orthorhombic CoMgSi<sub>2</sub> in Cmcm, orthorhombic, (010) surface by RPBE (remark: on (010), O next to Mg, H to Mg and Si) → barrier to splitting adsorbed H2O in RPBE 0.39 eV, transition-state energy for splitting H2O in RPBE -0.33 eV